{"compound": "Co", "system": "slab cut parallel to the (0001) plane, approx. thickness 10 Å, Ir instead of the outermost Co", "method": "PBEsol+DMFT", "Sommerfeld constant [mJ/(mol K²)]": 9.315}
{"compound": "lanthanum iron germanide (LaFeGe3)", "space_group": "I4mm", "method": "PBEsol+DMFT", "Sommerfeld constant [mJ/(mol K²)]": 6.400}
{"compound": "intermetallic Mg2NbZn3", "space_group": "P4/mmm", "method": "PBEsol+DMFT", "Sommerfeld constant [mJ/(mol K²)]": 6.624}
{"compound": "intermetallic FeBi2", "space_group": "Pnnm", "method": "PBEsol+DMFT", "Sommerfeld constant [mJ/(mol K²)]": 52.26}
{"compound": "TiGa3", "space_group": "Pm-3m", "expt.": "TiGa3 (tetragonal, I4/mmm): Sommerfeld coefficient 3.6 mJ/(mol K²)", "method": "PBEsol+DMFT", "Sommerfeld constant [mJ/(mol K²)]": 5.484}
{"compound": "cobalt rhodium telluride (CoRh2Te4)", "system": "slab cut parallel to the (001) plane, about 12 Å thick, orientation given in the ordered crystal's axes, with sulfur in place of the outermost tellurium", "method": "PBEsol+DMFT", "Sommerfeld constant [mJ/(mol K²)]": 12.649}
{"compound": "intermetallic Pd3Zn", "space_group": "Fm-3m", "method": "PBEsol+DMFT", "Sommerfeld constant [mJ/(mol K²)]": 2.608}
{"compound": "vanadium platinum silicide (VPt4Si5)", "space_group": "P3m1", "method": "PBEsol+DMFT", "Sommerfeld constant [mJ/(mol K²)]": 9.91}
{"compound": "(110)-oriented intermetallic TiHg surface", "space_group": "P4/mmm", "system": "12.7 Å thick", "method": "PBEsol+DMFT", "Sommerfeld constant [mJ/(mol K²)]": 14.480}
{"compound": "(100)-oriented intermetallic TiAl6 surface", "space_group": "C2/m", "system": "4.7 Å thick", "method": "PBEsol+DMFT", "Sommerfeld constant [mJ/(mol K²)]": 13.321}
{"compound": "intermetallic TaRh", "space_group": "P4/nmm", "method": "PBEsol+DMFT", "Sommerfeld constant [mJ/(mol K²)]": 4.260}
{"compound": "intermetallic Fe2PdMn6", "space_group": "C2/m", "system": "(001) biaxial strain, ε = -0.8%", "method": "PBEsol+DMFT", "remark": "not the ground state", "Sommerfeld constant [mJ/(mol K²)]": 82.062}
{"compound": "TiPtSi", "space_group": "P-62m", "method": "PBEsol+DMFT", "Sommerfeld constant [mJ/(mol K²)]": 3.906}
{"compound": "intermetallic Hf2MoAu", "space_group": "P4/mmm", "method": "PBEsol+DMFT", "Sommerfeld constant [mJ/(mol K²)]": 7.524}
{"compound": "Sr2Ni2SbAsN", "space_group": "P1", "method": "PBEsol+DMFT", "Sommerfeld constant [mJ/(mol K²)]": 11.193}
{"compound": "RuCo2GeSi2", "space_group": "Amm2", "system": "+2% axial strain in the [001] direction", "method": "PBEsol+DMFT", "Sommerfeld constant [mJ/(mol K²)]": 17.754}
{"compound": "LaNbB4", "space_group": "P6/mmm", "method": "PBEsol+DMFT", "Sommerfeld constant [mJ/(mol K²)]": 2.070}
{"compound": "intermetallic Co3Ni2Cu2", "space_group": "R3m", "system": "P = 9 GPa", "method": "PBEsol+DMFT", "Sommerfeld constant [mJ/(mol K²)]": 92.05}
{"compound": "(100)-oriented CuCN2 surface", "space_group": "Cmcm", "system": "4.5 Å thick", "method": "PBEsol+DMFT", "Sommerfeld constant [mJ/(mol K²)]": 2.784}
{"compound": "intermetallic ZrRuRhGa", "space_group": "F-43m", "system": "shear strain of +3.38% between the [110] and [001] directions", "method": "PBEsol+DMFT", "Sommerfeld constant [mJ/(mol K²)]": 0.888}
{"compound": "intermetallic Zr2Ti3Ir", "space_group": "R-3m", "method": "PBEsol+DMFT", "Sommerfeld constant [mJ/(mol K²)]": 14.832}
{"compound": "Ru2CO", "space_group": "I41/amd", "method": "PBEsol+DMFT", "Sommerfeld constant [mJ/(mol K²)]": 10.464}
{"compound": "Ta2Pd", "space_group": "I4/mcm", "method": "PBEsol+DMFT", "Sommerfeld constant [mJ/(mol K²)]": 8.115}
{"compound": "D019 Fe3Sn", "space_group": "P63/mmc", "method": "PBEsol+DMFT", "Sommerfeld constant [mJ/(mol K²)]": 186.24}